- orthorhombic Co10NiPtAl4 (No. 44): N12 (remark: another spin order may be lower) total spin moment 12.09 μB per formula unit
- cubic MnIn (No. 221): optB88-vdW+SOC (remark: not the ground state) total spin moment 3.34 μB per formula unit
- tetragonal Ba2ZrRuO6 (No. 123): vdW-DF-C09 net magnetic moment 0.32 μB per formula unit
- orthorhombic SrHfTa2O6 (No. 47): r2SCANh total magnetic moment 0.00 μB/formula unit
- rhombohedral InPb3 (No. 166): r2SCAN meta-GGA net magnetic moment 0.00 μB per formula unit
- RbTaO3 (R3m): r2SCAN meta-GGA total magnetic moment 0.00 μB per formula unit
- cubic Y3GaC (No. 221): r2SCAN meta-GGA total spin moment 0.00 μB per formula unit
- tetragonal MgMn2Pt9 (No. 123): r2SCAN meta-GGA (remark: other calculations of this phase find no net moment) total magnetic moment 8.88 μB/formula unit
- antiperovskite Fe3RhN (Pm-3m): DFT (PBEsol) net magnetic moment 8.35 μB/formula unit
- orthorhombic La2NiSi (No. 26): r2SCAN+rVV10 total magnetic moment 0.00 μB/formula unit
- monoclinic Fe6GaAl5 (No. 12): r2SCAN meta-GGA net moment per formula unit 0.00 μB
- triclinic CuC2NH5I (No. 2): HSE06+D3 total spin moment per formula unit 0.00 μB
- tetragonal ScTi3Zn4 (No. 123): r2SCAN meta-GGA magnetic moment 0.00 μB/formula unit
- cubic Sr7Cu44As23 (No. 225): r2SCAN meta-GGA magnetic moment 0.00 μB/formula unit
- orthorhombic BaCo3O6 (No. 63): r2SCAN+rVV10 (remark: the magnetic order is undecided) total magnetic moment 0.00 μB per formula unit
- rhombohedral Ba2SrLa5Ir2Ga10 (No. 166): r2SCAN+rVV10 net magnetic moment per formula unit 0.00 μB
- monoclinic Ni3Ga2Ge (No. 12): r2SCAN meta-GGA magnetic moment per formula unit 0.00 μB
- monoclinic ZrNbSnSb (No. 4): r2SCAN meta-GGA total magnetic moment 0.00 μB per formula unit
- orthorhombic ZrGeTe4 (No. 36): DFT (PBE) total spin moment per formula unit 0.00 μB
- YAlC (Cmcm): r2SCAN+rVV10 magnetic moment 0.00 μB/formula unit
- Co2AlB2 (Cmmm): r2SCAN meta-GGA net moment per formula unit 0.00 μB
- orthorhombic vanadium(IV) oxide (VO2) (No. 42): HSE06+D3(BJ) (remark: another spin order may be lower) total spin moment 1.00 μB/formula unit
- orthorhombic Ca6Rh2In (No. 71): r2SCAN meta-GGA net moment 0.00 μB per formula unit
- cubic Zn4SeS3 (No. 215): r2SCAN meta-GGA net magnetic moment 0.00 μB per formula unit
- orthorhombic CsCaScTe3 (No. 63): DFT (PBE) net moment 0.00 μB per formula unit
- monoclinic Fe6CoNiB8 (No. 5): DFT-LDA (remark: another spin order may be lower) net moment 7.66 μB per formula unit
- rhombohedral Ti9Sn2Si2C6 (No. 166): r2SCAN meta-GGA total spin moment 0.00 μB/formula unit
- cubic Be6SiCl4F12 (No. 217): r2SCAN meta-GGA net moment 0.00 μB/formula unit
- rhombohedral CsFeF6 (No. 148): r2SCAN meta-GGA net magnetic moment 0.00 μB per formula unit
- monoclinic Sr2FeTaO6 (No. 14): r2SCAN meta-GGA net magnetic moment 0.00 μB per formula unit
- orthorhombic NpBi2 (No. 64): DFT-LDA (remark: other calculations of this phase find no net moment) magnetic moment 3.78 μB per formula unit
- hexagonal Ti5RhSb3 (No. 193): r2SCAN meta-GGA magnetic moment 0.00 μB per formula unit